DFT results

Task: estimate the r2SCAN result for La3YAl4 (space group P4/mmm).
Answer: wavelength (dip in reflectance) 540 nm and reflectance (dip in reflectance) 58 %

Task: estimate the HSE06 result for C12H8Br2N4Ni (space group Pnnm).
Answer: calculated band gap 2.69 eV